Calculated properties

orthorhombic In2O3 (diindium trioxide) [Cmc21] by PBEsol => conventional cell volume 387.3 Å³, number of formula units Z 4
RbUO3 [Pm-3m] by r²SCAN+rVV10 => conventional cell volume 80.55 Å³, number of formula units Z 1, volume per atom 16.11 Å³
monoclinic MoWO4F4 [C2/m] by rev-vdW-DF2 => conventional cell volume 520.6 Å³, number of formula units Z 4
orthorhombic Y6RhZn5 [Cmmm] by PBEsol => conventional cell volume 511.7 Å³, number of atoms in the cell 24
La3GaTe2 [Fddd] by r²SCAN => conventional cell volume 3236 Å³, number of atoms in the cell 96, volume per atom 33.71 Å³
Fe [Fm-3m] by MACE-MPA-0 (machine-learned potential) => conventional cell volume 41.18 Å³, number of atoms in the cell 4, volume per atom 10.29 Å³
VAu [P4/mmm] by r²SCAN => conventional cell volume 31.82 Å³, number of atoms in the cell 2
CaYB4 [P6/mmm] by rev-vdW-DF2 => conventional cell volume (Z = 1) 72.82 Å³
monoclinic Co3Bi2Se2 [C2/m] by r²SCAN+rVV10 => conventional cell volume 558.6 Å³, number of atoms in the cell 28
orthorhombic LiCoAsO4 (lithium cobalt arsenate) [Pnma] by r²SCAN+U => conventional cell volume 305.8 Å³, number of atoms in the cell 28
Ti3CN2 [C2/m] by r²SCAN => conventional cell volume (Z = 4) 233.5 Å³
monoclinic Y2ZnGe [C2/m] by r²SCAN => conventional cell volume 178.6 Å³, number of atoms in the cell 8, volume per atom 22.32 Å³
Mo [Im-3m] by MS2 => conventional cell volume 31.17 Å³, number of atoms in the cell 2, volume per atom 15.58 Å³
Ni2AuSn4 [R-3m] by r²SCAN => conventional cell volume (hexagonal axes, 21 atoms) 413.5 Å³
orthorhombic-I hafnium(IV) oxide [Pbca] by SevenNet-0 (machine-learned potential) => conventional cell volume (Z = 8) 279.6 Å³
hexagonal SrHOCl [P63mc] by HSE06 => conventional cell volume (Z = 2) 150.3 Å³